r²SCAN+rVV10 predicts that C10H16Br2N2Ni (space group P-1, #2) has an E_above_hull of 133 meV/atom, a cohesion energy of 4.44 eV per atom and a D_calc of 2.03 g/cm^3.